## Nb6C3N (space group R3)
r2SCAN results
⟨ε2^inter⟩ (800–2500 nm): 35

## Y3NiGa10 (space group Pmmm)
r2SCAN results
⟨ε2^inter⟩ (800–2500 nm): 32

## Sc2SbP (space group P63/mmc)
r2SCAN results
⟨ε2^inter⟩ (800–2500 nm): 13

## MgRhGa (space group P-62m)
r2SCAN results
⟨ε2^inter⟩ (800–2500 nm): 43

## Pd4Pt2In (space group C2/m)
r2SCAN results
⟨ε2^inter⟩ (800–2500 nm): 75

## Ta2NbMn3 (space group P4/mmm)
r2SCAN results
⟨ε2^inter⟩ (800–2500 nm): 12

## Pd5Pt4Ga4 (space group I4/m)
r2SCAN results
⟨ε2^inter⟩ (800–2500 nm): 37

## Pt2Au2Zn3 (space group C2/m)
r2SCAN results
⟨ε2^inter⟩ (800–2500 nm): 27

## Ta5Tc4Os (space group P4/mmm)
r2SCAN results
⟨ε2^inter⟩ (800–2500 nm): 18

## Ba2Zn5Si3 (space group P4mm)
r2SCAN results
⟨ε2^inter⟩ (800–2500 nm): 20

## Ru5PtGa6 (space group Immm)
r2SCAN results
⟨ε2^inter⟩ (800–2500 nm): 16

## Sc2Zn6Si3 (space group P-62m)
r2SCAN results
⟨ε2^inter⟩ (800–2500 nm): 27

## Ag2Au3Ga2 (space group C2/m)
r2SCAN results
⟨ε2^inter⟩ (800–2500 nm): 56

## Zr4InC2Se (space group P-6m2)
r2SCAN results
⟨ε2^inter⟩ (800–2500 nm): 30

## NiCuZnAl (space group P4mm)
r2SCAN results
⟨ε2^inter⟩ (800–2500 nm): 18

## Ta4AlC2P (space group P-6m2)
r2SCAN results
⟨ε2^inter⟩ (800–2500 nm): 29

## TiSnSe4 (space group C2/m)
r²SCAN+rVV10 results
⟨ε2^inter⟩ (800–2500 nm): 9.2

## TbAuIn (space group P-62m)
r2SCAN results
⟨ε2^inter⟩ (800–2500 nm): 28

## Sr3Sn2Ge2 (space group Immm)
r2SCAN results
⟨ε2^inter⟩ (800–2500 nm): 16

## Ru2GaB (space group Cmcm)
r2SCAN results
⟨ε2^inter⟩ (800–2500 nm): 15

## Sc4GaS2 (space group Cmcm)
r2SCAN results
⟨ε2^inter⟩ (800–2500 nm): 25

## HfRh4Zn2In (space group P4/mmm)
r2SCAN results
⟨ε2^inter⟩ (800–2500 nm): 25

## NbWCo (space group Fddd)
r2SCAN results
⟨ε2^inter⟩ (800–2500 nm): 57

## Ca2Zn6Sn (space group P-3m1)
r2SCAN results
⟨ε2^inter⟩ (800–2500 nm): 59